We ran r²SCAN on chalcopyrite GaLiTe2 in I-42d and found that its unit cell volume is 480.6 Å³ and its number of formula units Z is 4.
When AuRhHf2 in C2/m is calculated with r²SCAN, the volume of the conventional unit cell is 300.6 Å³ and the number of formula units Z is 4.
We ran GGA-PBEsol on GaNiMgSr in R3m and found that its unit cell volume (hexagonal axes) is 272.3 Å³ and its number of atoms in the cell is 12.
We ran r2SCAN+rVV10 on fergusonite YNbO4 in C2/c and found that its unit cell volume is 292.3 Å³, its number of atoms in the cell is 24 and its volume per atom is 12.18 Å³.
We ran r²SCAN on SrNaSb in P6_3/mmc and found that its unit cell volume is 191.6 Å³ and its number of atoms in the cell is 6.
We ran r2SCANh on BaO in I4_1md and found that its cell volume (Z = 4) is 161.9 Å³.
We ran DFT-LDA on Pb2SSe in R-3m and found that its unit cell volume (hexagonal axes) is 315.8 Å³, its number of atoms in the cell is 12 and its volume per atom is 26.31 Å³.
When Sr2CaLaIr in P4/mmm is calculated with PET-MAD-S 1.6 (machine-learned potential), the unit cell volume (5 atoms) is 198.3 Å³.
We ran GGA-PBEsol on HgAgLiSiTe4 in Pc and found that its conventional cell volume is 482.3 Å³ and its number of formula units Z is 2.
We ran r²SCAN on NbTi3Si3 in Pm-3m and found that its volume of the conventional unit cell (Z = 1) is 125.6 Å³.
When BaO4I2 in Ccce is calculated with GGA-PBEsol, the unit-cell volume (28 atoms) is 565.2 Å³ and the volume per atom is 20.19 Å³.
When BiInO3 in Pna21 is calculated with HSEsol, the cell volume V (Z = 4) is 274.6 Å³.